formula & symmetry & case & method & frequency of the lowest Γ-point optical mode (negative values denote imaginary frequencies) [cm-1] \\
\hline
La2NiZnC & P4/mmm & - & GGA-PBEsol & 15.99 \\
MgPd5 & P-62m & - & r²SCAN & 96.31 \\
Rb2Zn2PAs & P-6m2 & - & GGA-PBEsol & 45.15 \\
Ti-Cu compound TiCu3 & Pm-3m & with the lattice vectors of TiPd3 & r²SCAN & 92.99 \\
Sr-Zn-In compound Sr4ZnIn & P4/mmm & uniaxial [001] strain of +2.4%, laterally clamped & SevenNet-0 (machine-learned potential) & 31.01 \\
Cd4S2SeTe & R3m & - & BEEF-vdW & 22.60 \\
copper gallium bismuth selenide (CuGa3Bi2Se2) & P-4m2 & - & PET-OMat-S (machine-learned potential) & 26.30 \\
magnesium niobium antimonide (MgNbSb) & P4/nmm & - & HSE & 83.57 \\